DFT results

1. PtNi₃Cu₂ in P3̄m1: r²SCAN cell volume (Z = 2) 140.7 Å³
2. In₃Al₂Sb₅ in Imm2: PET-OMat-S (machine-learned potential) cell volume (20 atoms) 676.3 Å³
3. Ta₄Nb₁₂C₁₅ in P3m1: r²SCAN cell volume (31 atoms) 356.5 Å³, volume per atom 11.50 Å³
4. SrHg in Pm-3m: SevenNet-l3i5 (machine-learned potential) cell volume (Z = 1) 65.09 Å³, volume per atom 32.54 Å³
5. PtSeTe in P3̄m1: r2SCAN+D3(BJ) cell volume 134.9 Å³, number of formula units Z 2
6. TaRhPt₂ in P4/mmm: SevenNet-l3i5 (machine-learned potential) cell volume 62.53 Å³, number of atoms in the cell 4, volume per atom 15.63 Å³
7. MoIn26P26Cl in R3m: r2SCAN+rVV10 cell volume (hexagonal axes) 4149 Å³, number of atoms in the cell 162
8. Tl₃BaCl₅ in P4/nmm: r2SCAN+rVV10 cell volume (Z = 2) 530.5 Å³
9. post-perovskite CaPtO₃: r²SCAN cell volume (20 atoms) 230.2 Å³
10. L12 AlFe₃: MACE-MPA-0 (machine-learned potential) cell volume (4 atoms) 47.39 Å³, volume per atom 11.85 Å³
11. Na₂AgCuTe₂ in P6̄m2: mBEEF cell volume (Z = 1) 152.0 Å³
12. HfZrBr4Cl4 in P2: PBE+D3(BJ) cell volume 300.5 Å³, number of atoms in the cell 10